Calculated properties

DFT-r2SCAN predicts that the La-Y-Al compound LaY3Al4 (space group P4/mmm) has a n(La 5d) per atom summed over filled states of 2.5, an occupied La 5d band center relative to the Fermi level of -2.13 eV, a n(La 4f) per atom summed over filled states of 0.2, an occupied La 4f band center relative to the Fermi level of -1.21 eV, a n(Y 4d) per atom summed over filled states of 2.1 and an occupied Y 4d band center relative to the Fermi level of -2.10 eV. DFT-r2SCAN predicts that Y3TaO7 (yttrium tantalum oxide) (space group P-1) has a n(Y 4d) per atom summed over filled states of 1.1, an Y 4d-band center vs. VBM (occupied states) of -2.32 eV, a n(Ta 5d) per atom summed over filled states of 2.3, a Ta 5d-band center vs. VBM (occupied states) of -3.74 eV, a n(O 2p) per atom summed over filled states of 4.9 and an O 2p-band center vs. VBM (occupied states) of -1.91 eV. DFT-r2SCAN predicts that TiCrAs (space group P-62m) has a n(Ti 3d) per atom summed over filled states of 3.0, an occupied Ti 3d band center relative to the Fermi level of -2.13 eV, a n(Cr 3d) per atom summed over filled states of 5.2, an occupied Cr 3d band center relative to the Fermi level of -2.32 eV, a n(As 4s) per atom summed over filled states of 1.5 and an occupied As 4s band center relative to the Fermi level of -12.63 eV. r2SCAN+rVV10 predicts that As3Se2 (space group R-3m) has a n(As 4s) per atom summed over filled states of 1.8, an occupied As 4s band center relative to the Fermi level of -10.55 eV, a n(As 4p) per atom summed over filled states of 3.0, a n(Se 4p) per atom summed over filled states of 4.3 and an occupied Se 4p band center relative to the Fermi level of -2.73 eV. r2SCAN+rVV10 gives LiGeSbF6 (space group P3) a n(Sb 5p) per atom summed over filled states of 1.2, a Sb 5p-band center vs. VBM (occupied states) of -4.34 eV, a n(F 2p) per atom summed over filled states of 5.6 and a F 2p-band center vs. VBM (occupied states) of -3.87 eV. DFT-r2SCAN gives NiTiVS4 (nickel titanium vanadium sulfide) (space group Cm) a n(Ni 3d) per atom summed over filled states of 8.5, a Ni 3d-band center vs. VBM (occupied states) of -2.82 eV, a n(Ti 3d) per atom summed over filled states of 2.7, a Ti 3d-band center vs. VBM (occupied states) of -3.22 eV, a n(V 3d) per atom summed over filled states of 3.8 and a V 3d-band center vs. VBM (occupied states) of -1.92 eV. DFT-r2SCAN gives Ca2FeRh2 (space group Immm) a n(Fe 3d) per atom summed over filled states of 6.5, an occupied Fe 3d band center relative to the Fermi level of -3.09 eV, a n(Rh 4d) per atom summed over filled states of 8.8 and an occupied Rh 4d band center relative to the Fermi level of -2.13 eV. DFT-r2SCAN gives the Sr-Cu-Al compound Sr2Cu6Al3 (space group R-3c) a n(Cu 3d) per atom summed over filled states of 9.8, an occupied Cu 3d band center relative to the Fermi level of -3.10 eV, a n(Al 3p) per atom summed over filled states of 2.9 and an occupied Al 3p band center relative to the Fermi level of -2.90 eV. DFT-r2SCAN predicts that CuTi4N3 (copper titanium nitride) (space group P6_3/mmc) has a n(Cu 3d) per atom summed over filled states of 9.7, an occupied Cu 3d band center relative to the Fermi level of -3.09 eV, a n(Ti 3d) per atom summed over filled states of 2.6, an occupied Ti 3d band center relative to the Fermi level of -3.20 eV, a n(N 2p) per atom summed over filled states of 4.2 and an occupied N 2p band center relative to the Fermi level of -5.58 eV. DFT-r2SCAN gives YPdPt2Si2 (space group P-3m1) a n(Y 4d) per atom summed over filled states of 2.0, an occupied Y 4d band center relative to the Fermi level of -3.01 eV, a n(Pd 4d) per atom summed over filled states of 9.3, an occupied Pd 4d band center relative to the Fermi level of -3.92 eV, a n(Pt 5d) per atom summed over filled states of 8.9 and an occupied Pt 5d band center relative to the Fermi level of -4.59 eV. DFT-r2SCAN gives VGeSb (space group P4/nmm) a n(Sb 5s) per atom summed over filled states of 1.6, an occupied Sb 5s band center relative to the Fermi level of -9.75 eV, a n(Sb 5p) per atom summed over filled states of 3.4 and an occupied Sb 5p band center relative to the Fermi level of -3.70 eV. r2SCAN+U predicts that Fr2Np3O8(TeO3)2 (space group P-1) has a n(Np 6d) per atom summed over filled states of 1.6, a Np 6d-band center vs. VBM (occupied states) of -3.40 eV, a n(Np 5f) per atom summed over filled states of 3.6, a Np 5f-band center vs. VBM (occupied states) of -1.50 eV, a n(Te 5s) per atom summed over filled states of 1.3 and a Te 5s-band center vs. VBM (occupied states) of -8.23 eV.